Task: estimate the PW91 result for half-Heusler TiNiGe (F-43m).
Answer: unit cell volume (12 atoms) 182.3 Å³

Q: What does CHGNet 0.3.0 (machine-learned potential) give for CsKH2I4 (I422)?
A: The unit cell volume is 638.8 Å³, the number of atoms in the cell is 16 and the volume per atom is 39.92 Å³.